DFT results

Compound  Symmetry  Method  Result
C₂PtSr₃  No. 166  DFT-r2SCAN  unit cell volume (hexagonal axes) 387.0 Å³; number of atoms in the cell 18
Al₃Se₆Y  No. 1  r²SCAN+rVV10  cell volume V (40 atoms) 1039 Å³
CuLaN  No. 129  AM05  unit cell volume 98.86 Å³; number of formula units Z 2
Se₄Sn₃Zn  No. 38  DFT-r2SCAN  cell volume (16 atoms) 430.3 Å³; volume per atom 26.90 Å³
rhombohedral bismuth iron oxide  No. 161  HSE06+D3  unit cell volume (hexagonal axes) 363.6 Å³; number of atoms in the cell 30
BaCeNaO₆Sb  No. 216  DFT-PBEsol  conventional cell volume (Z = 4) 590.2 Å³
Ge₂LiO₆Rh  No. 15  DFT-r2SCAN  unit cell volume (40 atoms) 434.4 Å³; volume per atom 10.86 Å³
AsBa₂SbSn  No. 11  DFT-PBEsol  volume of the conventional unit cell 375.1 Å³; number of formula units Z 2
TiOCl  Pmmn  PBE+D3  unit cell volume (Z = 2) 95.94 Å³
As₂Co₂Nd  No. 139  DFT-PBEsol  cell volume V (Z = 2) 159.1 Å³
K2CdSiTe4  I-42m  PET-OMAD-S (machine-learned potential)  unit cell volume (Z = 2) 509.3 Å³
BaCa₂CdInZn₂  No. 160  SG4  volume of the conventional unit cell (hexagonal axes, Z = 3) 609.3 Å³; volume per atom 29.02 Å³
Ca₄Co₃H₁₂  No. 229  DFT-r2SCAN  unit-cell volume (Z = 2) 345.8 Å³
rhodium(III) oxide hydroxide  No. 19  r²SCAN+rVV10  volume of the conventional unit cell 129.9 Å³; number of atoms in the cell 16; volume per atom 8.120 Å³
CoPd₂Si₆  No. 164  DFT-PBEsol  unit-cell volume 131.0 Å³; number of formula units Z 1
indium(III) borate  No. 190  DFT-r2SCAN  volume of the unit cell (Z = 2) 108.1 Å³
ytterbium  No. 225  DFT-r2SCAN  cell volume 140.5 Å³; number of atoms in the cell 4; volume per atom 35.13 Å³
Al₄InSb₅  No. 82  DFT-PBEsol  unit cell volume 605.6 Å³; number of formula units Z 2; volume per atom 30.28 Å³
Br₂Cl₄NpRb₂  No. 139  r²SCAN+rVV10  cell volume 573.3 Å³; number of formula units Z 2
Bi₂CaO₄  No. 135  DFT-r2SCAN  unit cell volume 545.2 Å³; number of formula units Z 4
BaNNa₃Sr  No. 164  DFT-r2SCAN  volume of the unit cell 428.3 Å³; number of atoms in the cell 12
ZnMn2O4  I41/amd  LAK  unit cell volume (28 atoms) 311.1 Å³
CsNdTe₂  No. 166  r²SCAN+rVV10  cell volume (hexagonal axes, 12 atoms) 495.7 Å³
MnP-type PdGe  Pnma  DFT-PBEsol  unit-cell volume (Z = 4) 126.6 Å³